## lutetium monobismuthide (LuBi) [No. 221]
rMS-RPBEl results
cell volume V: 54.92 Å³
number of formula units Z: 1

## sodium bismuth copper chloride (Na2BiCuCl6) [No. 146]
r²SCAN results
unit cell volume (hexagonal axes): 784.2 Å³
number of formula units Z: 3
volume per atom: 26.14 Å³

## B11 TiAu [No. 129]
PBEsol results
cell volume (Z = 2): 65.58 Å³

## IrBiP [P21/c]
PET-OMat-S (machine-learned potential) results
conventional cell volume: 243.5 Å³
number of formula units Z: 4

## MgSc2Te4 [C2/m]
HSE06 results
volume of the conventional unit cell: 413.3 Å³
number of atoms in the cell: 14

## Sr-Cd-Zn-In compound SrCdZn2In [No. 44]
PBEsol results
volume of the conventional unit cell: 229.2 Å³
number of formula units Z: 2

## CaIrSb [Pnma]
r²SCAN results
cell volume V: 259.2 Å³
number of formula units Z: 4

## bridgmanite (magnesium metasilicate) [No. 62]
LDA results
unit cell volume (Z = 4): 159.9 Å³

## Mg-La-Ag compound MgLaAg2 [No. 194]
PET-OMat-S (machine-learned potential) results
volume of the conventional unit cell: 195.2 Å³
number of formula units Z: 2
volume per atom: 24.40 Å³

## NbO2 [Pbcn]
r2SCAN+rVV10 results
unit-cell volume: 140.6 Å³
number of atoms in the cell: 12

## TaWRu4Rh2 [P4/mmm]
BEEF-vdW results
volume of the conventional unit cell: 117.5 Å³
number of formula units Z: 1

## tricobalt tetraselenide (Co3Se4) [No. 12]
r²SCAN results
volume of the unit cell (14 atoms): 235.1 Å³

## Mo2S3Se [No. 6]
PBE+D3(BJ) results
volume of the conventional unit cell: 214.6 Å³
number of formula units Z: 2
volume per atom: 17.88 Å³

## Ca-Ni-Ga compound CaNi4Ga6 [No. 187]
PBEsol results
volume of the unit cell (11 atoms): 159.6 Å³

## lead sulphide (PbS) [No. 139]
r2SCAN+rVV10 results
conventional cell volume (Z = 4): 228.0 Å³

## UBN [No. 63]
r²SCAN results
conventional cell volume (Z = 4): 136.7 Å³

## θ-Al2Cu [I4/mcm]
PBEsol results
volume of the unit cell (12 atoms): 174.6 Å³
volume per atom: 14.55 Å³

## CsCdInTe3 [C2/c]
revPBE+D3 results
remark: it relaxed far from the starting structure
cell volume V: 3779 Å³
number of formula units Z: 16
volume per atom: 39.36 Å³

## Ba2ZnSeO6 [Fm-3m]
HSE06 results
cell volume V: 505.1 Å³
number of atoms in the cell: 40

## MgAlBO4 [P1]
r²SCAN results
cell volume: 482.7 Å³
number of formula units Z: 8
volume per atom: 8.620 Å³

## Sr2ZnGe2O7 [No. 113]
r²SCAN results
unit cell volume (24 atoms): 354.2 Å³

## AgCr2PaO8 [I-4m2]
r²SCAN results
unit-cell volume (24 atoms): 319.0 Å³

## cadmium titanium niobium oxide (CdTi5Nb6O26) [No. 10]
r²SCAN results
unit cell volume (Z = 2): 1006 Å³

## barium iron nitride (BaFeN2) [No. 15]
r²SCAN results
cell volume V (16 atoms): 261.4 Å³
volume per atom: 16.34 Å³

## lithium europium oxide (Li2EuO2) [No. 164]
PBE results
unit cell volume (5 atoms): 58.85 Å³

## VZn7 [Fm-3m]
r²SCAN results
volume of the conventional unit cell (32 atoms): 454.1 Å³

## scandium gallium yttrium nitride (ScGa2Y3N6) [No. 8]
PET-MAD-S 1.6 (machine-learned potential) results
cell volume V (24 atoms): 359.1 Å³
volume per atom: 14.96 Å³

## Nb2V3Ru [R-3m]
r²SCAN results
volume of the conventional unit cell (hexagonal axes, 18 atoms): 273.1 Å³

## Y-Sc-Ni-Zn compound YScNi2Zn [No. 44]
r²SCAN results
volume of the unit cell (Z = 2): 169.7 Å³

## Hf-Ni-Zn compound Hf4NiZn [No. 65]
PBEsol results
unit-cell volume (12 atoms): 218.0 Å³

## Hf-Pd-Hg compound Hf4PdHg [No. 123]
r2SCAN+rVV10 results
unit cell volume: 120.8 Å³
number of atoms in the cell: 6

## Mg2MnP2O8 [No. 14]
PBE+U results
unit cell volume: 341.9 Å³
number of atoms in the cell: 26